DFT results

Crystal & Space group & Functional & Electron MFP at 300 K from r²SCAN [nm] \\
\hline
ZrNbB4 & P6/mmm & phonons alone in r2SCAN, at 300 K & 14.9 \\
Sc$_{5}$HfN$_{5}$ & No. 12 & phonons alone in r2SCAN, at 300 K & 9.8 \\
Nd$_{2}$MgNi$_{2}$ & No. 127 & phonons alone in r2SCAN, at 300 K & 3.8 \\